We ran PBE on V$_2$Hf (space group P6/mmm, hexagonal) and found that its net magnetic moment is 0.00 μB per formula unit. We ran r2SCAN+rVV10 on CuBaP (space group I4$_1$md, tetragonal) and found that its net magnetic moment is 0.00 μB per formula unit. When RuRbCl$_6$ (space group R$\bar{3}$, rhombohedral) is calculated with r2SCAN+rVV10, the net magnetic moment is 0.00 μB per formula unit. When zirconium triselenide (space group P2$_1$/m, monoclinic) is calculated with r2SCAN+rVV10, the net magnetic moment is 0.00 μB per formula unit. We ran HSE06 on La4Al3FeC4N4 (space group I-42m) (remark: another spin order may be lower) and found that its net magnetic moment is 2.00 μB per formula unit. We ran r²SCAN on marcasite-type ruthenium dinitride and found that its net magnetic moment is 0.00 μB per formula unit. When Ca2Te3O8 (space group C2/c) is calculated with r²SCAN, the net magnetic moment is 0.00 μB per formula unit. When Dy$_2$Ba$_3$O$_5$Cl$_2$ (space group I4/mmm, tetragonal) is calculated with r²SCAN (remark: 4f moments left out), the net magnetic moment is 0.00 μB per formula unit. When Ga$_4$Sb$_2$O$_9$ (space group Pbam, orthorhombic) is calculated with r²SCAN, the net magnetic moment is 0.00 μB per formula unit. When CoAgK$_2$Br$_6$ (space group P2$_1$/c, monoclinic) is calculated with r2SCAN+rVV10, the net magnetic moment is 2.0 μB per formula unit. When Ga$_8$Zn$_{15}$MgAg$_8$S$_{32}$ (space group I$\bar{4}$, tetragonal) is calculated with r2SCANh, the net magnetic moment is 0.00 μB per formula unit. We ran r²SCAN on SnIn$_2$Ir$_2$ (space group Pcca, orthorhombic) and found that its net magnetic moment is 0.00 μB per formula unit.